DFT results

LDA run on cubic LaSc3As4 (space group Pm-3m, no. 221) finished: Debye temperature from elastic constants = 364.1 K
r2SCAN+rVV10 run on rhombohedral NiHfS2 (space group R3m, no. 160) finished: ρ = 7.30 g/cm^3, cohesive energy (E_coh) = 5.64 eV/atom, density of states at the Fermi level = 0.437 per eV per atom